Simulation summary

Compound  Symmetry  Theory  Remark  Result
CrFePt2  P4/mmm  DFT-r2SCAN  -  cell volume V 56.84 Å³; number of formula units Z 1
RuNi3Si8  P4/mmm  DFT (LDA)  -  cell volume V 158.9 Å³; number of atoms in the cell 12; volume per atom 13.24 Å³
Ta2NbPd  P4/mmm  vdW-DF-cx  -  cell volume V (Z = 1) 67.28 Å³; volume per atom 16.82 Å³
HgPdTe  Pnma  DFT-r2SCAN  -  cell volume V 301.4 Å³; number of formula units Z 4; volume per atom 25.12 Å³
BeAg2Br4  I-42m  DFT-HSE06  -  cell volume V (Z = 2) 427.9 Å³; volume per atom 30.56 Å³
Sr2MnNbO6  Fm-3m  DFT-PBEsol  doubtful  cell volume V 468.8 Å³; number of formula units Z 4; volume per atom 11.72 Å³
Zr4GaAlC2  P-6m2  SevenNet-0 (machine-learned potential)  -  cell volume V 140.0 Å³; number of atoms in the cell 8; volume per atom 17.50 Å³
CaGeO3  C2/c  DFT-HSE06  -  cell volume V (40 atoms) 540.8 Å³; volume per atom 13.52 Å³
KV2O4  Pmmn  r2SCANh  -  cell volume V (28 atoms) 376.6 Å³; volume per atom 13.45 Å³
In4NAs3  P3m1  DFT-r2SCAN  -  cell volume V 200.3 Å³; number of atoms in the cell 8
In4AuSb5  R-3m  DFT-HSE06  -  cell volume V (hexagonal axes, 30 atoms) 814.1 Å³; volume per atom 27.14 Å³
CaCd2F6  Immm  DFT-r2SCAN  -  cell volume V (Z = 2) 237.1 Å³